Simulation summary

When SnSiO4 (Pmn21) is calculated with MACE-MPA-0 (machine-learned potential), the unit cell volume is 122.7 Å³, the number of formula units Z is 2 and the volume per atom is 10.23 Å³.
We ran GGA-PBEsol on Al6GaScN8 (P1) and found that its unit cell volume is 176.3 Å³ and its number of formula units Z is 1.
We ran MACE-MPA-0 (machine-learned potential) on ordered Ta0.75Nb0.25Cr2 (P3m1) and found that its unit cell volume (12 atoms) is 168.0 Å³.
We ran PET-MAD-S 1.6 (machine-learned potential) on In3B2As5 (Imm2) and found that its unit cell volume is 430.2 Å³ and its number of formula units Z is 2.
When AuMg5Ca (Cmcm) is calculated with r²SCAN, the unit cell volume is 651.8 Å³ and the number of formula units Z is 4.
When SnNi2MnSc2 (P-3m1) is calculated with MACE-MPA-0 (machine-learned potential), the unit cell volume (6 atoms) is 97.85 Å³.
When NbGaO4 (I41md) is calculated with r²SCAN, the unit cell volume (24 atoms) is 260.9 Å³.
We ran GGA-PBEsol on Ir3Si (I4/mcm) and found that its unit cell volume (Z = 4) is 218.0 Å³.
We ran PET-OMat-S (machine-learned potential) on La2Rh2Pd (P4/mbm) and found that its unit cell volume (10 atoms) is 221.5 Å³ and its volume per atom is 22.15 Å³.
We ran r2SCAN+rVV10 on In3AgK2Se6 (C2/c) and found that its unit cell volume is 2869 Å³ and its number of atoms in the cell is 96.
We ran revTPSS on MgHN (Ama2) and found that its unit cell volume (Z = 4) is 115.8 Å³.
When SnMo6Si (P4/mmm) is calculated with MS0, the unit cell volume is 124.6 Å³ and the number of formula units Z is 1.